LiGdSe2 (R-3m) by r2SCAN → constant-volume heat capacity at 50 K 36.8 J/(mol K), constant-volume heat capacity at 100 K 72.8 J/(mol K), constant-volume heat capacity at 200 K 91.6 J/(mol K), constant-volume heat capacity at 298 K 96.0 J/(mol K), constant-volume heat capacity at 600 K 98.8 J/(mol K), constant-volume heat capacity at 1000 K 99.6 J/(mol K)
SbRh3 (Pm-3m), on the lattice of VRh3 by PBEsol+DMFT → γ 4.032 mJ/(mol K²)